First-principles data

## RbAlF4 (001)/Y3TaO7 (010) interface
r²SCAN+rVV10 results
work of separation: 1.07 J m-2
shortest interatomic distance across the interface: 2.38 Å
interface dipole Δ: -2.20 eV

## KMo3Se3 [P63/m, hexagonal], conduction electrons
r²SCAN + spin-orbit coupling results
remark: The undoped crystal's own electrons and holes change the coefficient by 10 μV/K or more up to 10²⁰ per cm³ at 300 K, up to 10²⁰ at 600 K and up to 10²¹ at 900 K, and the second set's often at heavier doping and lower temperature too. Those values hang on the overlap, and on giving electrons and holes the same relaxation time. r2SCAN can close a real gap. HSE06 gives these bands no gap
S at carrier concentration 1e+18 cm⁻³ and T = 300 K: -2 uV/K
S at carrier concentration 1e+19 cm⁻³ and T = 300 K: -7 uV/K
S at carrier concentration 1e+21 cm⁻³ and T = 300 K: -18 uV/K

## CaPd4 [Imma]
r²SCAN results
hyperbolic bandwidth: 0.00 eV
mean imaginary part of the interband dielectric function from 800 to 2500 nm: 37

## CdZnSe2 [Pmn21, orthorhombic], Se-on-Zn antisite
r²SCAN+rVV10 with HSE06 band edges results
unpaired-electron count n_unp at a net charge of +1: 1
unpaired-electron count n_unp at a net charge of 0: 0.00
unpaired-electron count n_unp at a net charge of -2: 0.00

## MnCr2SnO6 [R3]
r²SCAN+rVV10 results
highest spin moment of any atom: 4.255 μB

## BaRh4Bi12 [Im-3, cubic]
r²SCAN+rVV10 results
occupation n_6p per Bi atom: 3.2
barycentre of the filled part of the Bi 6p band referenced to the Fermi energy: -3.13 eV

## Ca3Cu2O5 [Immm, orthorhombic]
PBEsol results
bulk modulus B_0: 127 GPa

## ScCo6Ge6 [P-62m, hexagonal]
r²SCAN results
DOS(E_F): 0.31 per eV per atom

## Ga3C [R-3m, rhombohedral]
PBEsol results
ρ: 6.501 g/cm3
average nearest-neighbour interatomic distance: 2.304 Å
unit-cell edge length a: 3.186 Å
cell length c: 19.28 Å
mean radius of the first coordination shell around the gallium site: 2.712 Å

## Si3Ge (112) [diamond structure (110)]/Bi2Sn2O7 (110) interface
r²SCAN+rVV10 results
work of separation: 1.50 J m-2
shortest interatomic distance across the interface: 1.64 Å

## Ba5Ge3F [I4/mcm, tetragonal]
r²SCAN results
shear modulus: 17.3 GPa
Young's modulus (Y): 43.6 GPa
ν: 0.26
ρ: 5.09 g/cm3
inverse volume compressibility: 29.8 GPa
elastic anisotropy index Aᵁ: 0.22

## La4MgTi3O12 [P-1, triclinic]
r²SCAN+U and HSE06 results
highest polar LO phonon frequency: 691 1/cm

## amorphous N40O20Si40, vanadium atom occupying a Si site, mean over sites
HSE06 results
remark: this method missed its lab check in oxides; a learned potential made the glass; often inside a band
vertical charge transition level above the VBM, charge -1 to -2: 5.14 eV
vertical CTL (-1 → -2) depth from the CBM: -0.55 eV

## K(110) on CoSi2(111) (fluorite structure)
r²SCAN+rVV10 results
work of separation: 1.30 J m-2
work of adhesion (lesser of the work of separation and twice the metal surface energy): 0.26 J m-2
contact angle θ: 0 deg
interfacial distance: 2.50 Å

## Sn contact to Ga2AsP (001)
r²SCAN with HSE06 band edges results
remark: this method failed a lab check: a barrier's change between two contacts on one III–V crystal; this method failed a lab check: a barrier's change between two nitrides or other such compounds on Si or Ge
n-type Schottky barrier: 0.967 eV
p-type Schottky barrier: 0.840 eV

## Tl2MoCl2F4 [C2/m, monoclinic]
r²SCAN+U shifted to the HSE06 gap results
n(0): 1.91
optical permittivity ε_opt: 3.64
index of refraction at 589 nm: 1.96
long-wavelength Δn: 0.079
birefringence at 589 nm: 0.089
direct absorption edge (α = 1 μm⁻¹): 4.11 eV

## Cs2Te2 [Pbam], Se on Te's site
r²SCAN+rVV10 with HSE06 band edges results
zero-phonon line for hole capture in charge state -1: 1.54 eV
crossing-point barrier for nonradiative multiphonon hole capture by the center in charge state -1: 0.05 eV

## CrTi2Se4 [C2/m]
r²SCAN results
local magnetic moment on Cr: 3.44 μB
local magnetic moment on Ti: 0.94 μB

## CH3Cl [Cmc21, orthorhombic], at 6 GPa
HSE06+D3 results
calculated minimum direct band gap: 7.586 eV

## MgZn4O5 [P3m1, trigonal], conduction electrons
r²SCAN + spin-orbit coupling results
S at carrier concentration 1e+18 cm⁻³ and T = 600 K: -408 uV/K
S at carrier concentration 1e+19 cm⁻³ and T = 600 K: -216 uV/K
S at carrier concentration 1e+20 cm⁻³ and T = 600 K: -57 uV/K

## BiFeVO5 [P-1]
r²SCAN+U results
NN V–O separation: 1.67 Å
NN Fe–O separation: 2.03 Å
NN Bi–O separation: 2.11 Å

## BiFeIO6 [P-31c, trigonal]
r²SCAN results
VB1–VB2 splitting in the spin channel of the VBM: 0.67 eV

## Y2Ir2Al3 [C2/m, monoclinic]
r²SCAN results
stiffness matrix element C44: 95.6 GPa
stiffness matrix element C55: 69.5 GPa
stiffness matrix element C66: 41.1 GPa
stiffness matrix element C15: 0.8 GPa
stiffness matrix element C25: -3.4 GPa
stiffness matrix element C35: 33.1 GPa

## V(SH)S [P21/m, monoclinic]
r²SCAN+rVV10 results
electron affinity (EA) of a single layer: 3.81 eV
net magnetisation M of the isolated layer: 2 μB per formula unit
monolayer thickness t (top to bottom atomic plane): 4.94 Å
interlayer distance in the bulk crystal: 6.29 Å
d_min (interlayer, atom to atom): 2.31 Å

## KCo2S2 [I4/mmm]
r²SCAN results
remark: the magnetic order is undecided
maximum local magnetic moment: 2.21 μB
μ_0M: 0.63 T
spin polarization ratio at the Fermi energy (absolute value): 99 %
energy advantage of parallel spin alignment over the best alternative arrangement: -1 meV per magnetic atom

## Na2AsS3 [C2/m, monoclinic]
r²SCAN results
volume per atom: 23.9 Å³/atom

## Y5SbSe4 [Immm, orthorhombic]
G0W0 from r²SCAN results
G0W0 quasiparticle lifetime of electrons 2 eV above the Fermi level: 4.1 fs
hot-electron inelastic mean free path at 2 eV calculated with G0W0: 1.82 nm
hot-electron inelastic mean free path at 5 eV calculated with G0W0: 0.6 nm
G0W0 quasiparticle lifetime of holes 2 eV below the Fermi level: 8.3 fs
inelastic mean free path (IMFP) of 2 eV holes from G₀W₀: 3.6 nm

## BaBe2N2 (0 0 1) surface [I4/mcm, tetragonal]
r²SCAN results
surface ionization energy: 1.23 eV

## Fr2MnV2O6Br2 [Cmm2]
r²SCAN+U results
a-axis hole effective mass: 7.7 m0
m*_h,∥c: 12 m0

## Al (100)/Ca3WO6 (001) interface
r²SCAN+rVV10 results
remark: this method failed a lab check: work of separation
work of separation: 1.37 J m-2

## Ag2SnTe2Se [Cmc21, orthorhombic]
HSE06 + spin-orbit coupling results
conductivity-to-relaxation-time ratio (undoped, c direction, 300 K): 0.0012 ×10¹⁸ per Ω m s
conductivity-to-relaxation-time ratio (undoped, c direction, 600 K): 0.13 ×10¹⁸ per Ω m s
conductivity-to-relaxation-time ratio (undoped, c direction, 900 K): 0.71 ×10¹⁸ per Ω m s

## Zr2TiS3Se3 [R3, rhombohedral]
rev-vdW-DF2 results
lowest photon energy hν with α ≥ 10 μm⁻¹: 1.048 eV
reflectance at 589 nm: 40.54 %
index of refraction at 589 nm: 2.317
k at 589 nm: 2.141
index of refraction at 193 nm: 1.482
k at 193 nm: 1.762